Computed values

compound & symmetry & system & theory & remark & result \\
\hline
Al1 P1 Si1 Sr2 & P21/m, monoclinic & - & r2SCAN+rVV10 & - & ⟨V_Bader⟩(Sr) 21.1 Å3; ⟨V_Bader⟩(Al) 12.6 Å3; ⟨V_Bader⟩(Si) 48.5 Å3; ⟨V_Bader⟩(P) 37.7 Å3 \\
Cd1 Mg1 S1 Se1 & P3m1, trigonal & - & r2SCAN+rVV10 & - & 11 component of the elastic stiffness tensor in Voigt notation 79.9 GPa; 12 component of the elastic stiffness tensor in Voigt notation 48.6 GPa; 13 component of the elastic stiffness tensor in Voigt notation 41.5 GPa; 33 component of the elastic stiffness tensor in Voigt notation 87.2 GPa; 44 component of the elastic stiffness tensor in Voigt notation 14.1 GPa; 14 component of the elastic stiffness tensor in Voigt notation -0.8 GPa \\
I4/mmm Pt2Si(101) on Pnma MoO3(100) & - & - & r2SCAN+rVV10 with HSE06 band edges & this method failed a lab check: a barrier's change between two metals on one substrate & n-SBH 0.27 eV; p-SBH 2.93 eV \\
S4 Sc2 Sr1 & Pnma, orthorhombic & Sr-site Li, optimal growth conditions for forming the defect & r2SCAN with HSE06 band edges & further charges may be stable & charge-state +1 formation energy (EF at the VB maximum) 1.61 eV; charge-state 0 formation energy (EF at the VB maximum) 1.46 eV; charge-state -1 formation energy (EF at the VB maximum) 1.56 eV \\
N6 Sc1 Y5 & C2/m, monoclinic & Sc-site Mg, optimal growth conditions for forming the defect & r2SCAN with HSE06 band edges & - & formation energy ΔEf with the Fermi level at the center of the bandgap 0.94 eV \\
In1 Pt3 Sn4 Sr2 & P-4m2, tetragonal & - & r²SCAN & - & number of 5d electrons per platinum atom in filled states 9.2; centroid of the occupied Pt 5d PDOS (EF = 0) -3.34 eV; number of 5s electrons per indium atom in filled states 1.1; centroid of the occupied In 5s PDOS (EF = 0) -6.33 eV; number of 5p electrons per indium atom in filled states 2.2; centroid of the occupied In 5p PDOS (EF = 0) -3.84 eV \\
Cu5 S7 Sn2 & C2, monoclinic & - & r²SCAN & - & D(EF) with spin-orbit interaction 0.37 per eV per atom \\
Cl4 Np1 O2 Rb2 & C2/m, monoclinic & - & r2SCAN+rVV10 shifted to the HSE06 gap & - & photon energy at which the direct absorption coefficient reaches 1 μm⁻¹ 4.45 eV; calculated offset of the absorption onset above the band gap 1.14 eV; photon energy at which the direct absorption coefficient reaches 10 μm⁻¹ 4.54 eV; direct absorption coefficient at 589 nm 0.00 per μm; ideal PCE at 0.5 μm absorber thickness (direct transitions only) 0.0 % \\
Ga4 Sb2 Se1 Sn1 & I-42m, tetragonal & - & r2SCAN+rVV10 shifted to the HSE06 gap & - & calculated offset of the absorption onset above the band gap 0.16 eV; photon energy at which the direct absorption coefficient reaches 10 μm⁻¹ 1.85 eV; direct absorption coefficient at 589 nm 39 per μm; ideal PCE at 0.5 μm absorber thickness (direct transitions only) 19.7 % \\
AlN(0001)/ReO3 interface & - & - & r²SCAN & - & interfacial energy γ -3.70 J/m2 \\
ZnTe/HgMgSe (Hg fraction 0.3125) interface on a (001) ZnTe substrate & - & - & HSE06 + spin-orbit coupling & - & band offset CBM(Hg0.3125Mg0.6875Se) − CBM(ZnTe) -1.065 eV; band offset VBM(ZnTe) − VBM(Hg0.3125Mg0.6875Se) 0.936 eV; calculated band gap Eg of ZnTe 1.989 eV; calculated band gap Eg of Hg0.3125Mg0.6875Se 1.861 eV \\
Pd1 Rh2 Zn3 & Cmmm, orthorhombic & - & r²SCAN & metallic, and in good metals electrons carry most of the heat & K/G 2.44; compressional wave velocity 5.22 km s⁻¹; sound velocity vT (shear mode) 2.69 km s⁻¹; Debye velocity 3.01 km s⁻¹; Debye temperature θD 377 K; minimal lattice thermal conductivity (k_min) 1.0 W m⁻¹ K⁻¹ \\